Computed values

* amorphous W57Si31Nb12: r2SCAN (remark: a learned potential made the glass; this method failed its lab check) thermal conductivity κ at 600 K 9.04 W/(m K)
* non-crystalline W50Ta5Si8B37 (at.%): r2SCAN (remark: a learned potential made the glass; this method failed its lab check) thermal conductivity κ at 100 K 1.77 W/(m K), thermal conductivity κ at 150 K 2.51 W/(m K), thermal conductivity κ at 200 K 3.23 W/(m K), thermal conductivity κ at 250 K 3.94 W/(m K), thermal conductivity κ at 400 K 6.02 W/(m K), thermal conductivity κ at 500 K 7.40 W/(m K)